SrRuTaO₆ (P312)
functional: r2SCAN + spin-orbit coupling
magnetic anisotropy constant: 1.39 MJ/m³
magnetic anisotropy energy: 1.1 meV per magnetic atom

Fe₂(SO₄)₃ (R-3)
functional: r2SCAN + spin-orbit coupling
magnetic anisotropy constant: -0.046 MJ/m³
magnetic anisotropy energy: -0.032 meV per magnetic atom

Ba2MnF6 (I4/mmm)
functional: r2SCAN + spin-orbit coupling
magnetic anisotropy constant: 0.052 MJ/m³
magnetic anisotropy energy: 0.046 meV per magnetic atom

Co₃MnO₈ (P6₃mc)
functional: r2SCAN + spin-orbit coupling
magnetic anisotropy constant: -0.23 MJ/m³
magnetic anisotropy energy: -0.041 meV per magnetic atom

LiCrCl₄ (Imma)
functional: r2SCAN + spin-orbit coupling
magnetic anisotropy constant: 0.0027 MJ/m³
magnetic anisotropy energy: 0.0022 meV per magnetic atom

HfNi₉Zn₂ (P4/mmm)
functional: r2SCAN + spin-orbit coupling
magnetic anisotropy constant: 0.11 MJ/m³
magnetic anisotropy energy: 0.012 meV per magnetic atom
magnetic hardness parameter: 1.55
bound on the energy product: 11 kJ/m³
spin magnetisation: 0.24 T

Y₃Mn₂Fe₇ (R-3m)
functional: r2SCAN + spin-orbit coupling
magnetic anisotropy constant: 0.51 MJ/m³
magnetic anisotropy energy: 0.070 meV per magnetic atom
magnetic anisotropy field: 0.99 T
magnetic hardness parameter: 0.62
bound on the energy product: 336 kJ/m³
spin magnetisation: 1.30 T

Cr₂Se₃ (C2/m)
functional: r2SCAN + spin-orbit coupling
magnetic anisotropy constant: 0.57 MJ/m³
magnetic hardness parameter: 1.21
bound on the energy product: 97 kJ/m³
spin magnetisation: 0.70 T

ZrNb₂Mn₃ (P4/mmm)
functional: r2SCAN + spin-orbit coupling
magnetic anisotropy constant: 0.48 MJ/m³
magnetic anisotropy energy: 0.10 meV per magnetic atom
magnetic anisotropy field: 2.1 T
magnetic hardness parameter: 1.35
bound on the energy product: 66 kJ/m³
spin magnetisation: 0.58 T

Ti6Fe5Ge (Immm)
functional: r2SCAN + spin-orbit coupling
magnetic anisotropy constant: 0.017 MJ/m³
magnetic anisotropy energy: 0.0035 meV per magnetic atom
spin magnetisation: 0.19 T

ordered Fe₃Ga₀.₂Al₀.₈ (P4/mmm)
functional: r2SCAN + spin-orbit coupling
magnetic anisotropy constant: 0.32 MJ/m³
magnetic anisotropy energy: 0.032 meV per magnetic atom
magnetic anisotropy field: 0.46 T
magnetic hardness parameter: 0.36
bound on the energy product: 469 kJ/m³
spin magnetisation: 1.74 T

NbFeRh₆ (P4/mmm)
functional: r2SCAN + spin-orbit coupling
magnetic anisotropy constant: 0.27 MJ/m³
magnetic anisotropy energy: 0.19 meV per magnetic atom
magnetic anisotropy field: 1.6 T
magnetic hardness parameter: 1.39
bound on the energy product: 35 kJ/m³
spin magnetisation: 0.42 T

Mn2Pt5Cu (I4/mmm)
functional: r2SCAN + spin-orbit coupling
magnetic anisotropy constant: 2.54 MJ/m³
magnetic anisotropy energy: 0.92 meV per magnetic atom
magnetic anisotropy field: 7.4 T
magnetic hardness parameter: 2.07
bound on the energy product: 149 kJ/m³
spin magnetisation: 0.86 T

TlMnSbI₆ (P312)
functional: r2SCAN + spin-orbit coupling
magnetic anisotropy constant: -0.041 MJ/m³
magnetic anisotropy energy: -0.094 meV per magnetic atom

W₅Mn (Cmmm)
functional: r2SCAN + spin-orbit coupling
magnetic anisotropy constant: 4.76 MJ/m³
magnetic anisotropy energy: 2.7 meV per magnetic atom
magnetic anisotropy field: 44 T
magnetic hardness parameter: 8.92
bound on the energy product: 15 kJ/m³
spin magnetisation: 0.27 T

V4FeGaC2 (P-6m2)
functional: r2SCAN + spin-orbit coupling
magnetic anisotropy constant: -1.30 MJ/m³
magnetic anisotropy energy: -0.75 meV per magnetic atom
spin magnetisation: 0.18 T